Computed values

rev-vdW-DF2 predicts that PF3 in P63mc has a net magnetic moment of 0.00 μB/formula unit.
PBEsol predicts that MnCu4Cd5 in P4/mmm (remark: another spin order may be lower) has a net magnetic moment of 3.54 μB/formula unit.
r2SCAN predicts that Cs2Ag4CdFe6F26 in C2/m (remark: the magnetic order is undecided) has a net magnetic moment of 0.00 μB/formula unit.
rVV10 gives PuAl3 in Pm-3m a net magnetic moment of 0.00 μB/formula unit.
SCAN predicts that rutile CrO2 (remark: not the ground state) has a net magnetic moment of 0.00 μB/formula unit.
r2SCAN+rVV10 gives Cs2LiCeCl6 in Fm-3m (remark: the magnetic order is undecided) a net magnetic moment of 1.0 μB/formula unit.
OFR2 predicts that NiBiO4 in I41md has a net magnetic moment of 0.99 μB/formula unit.
r2SCAN gives Mg3O2 in P4/nmm a net magnetic moment of 0.00 μB/formula unit.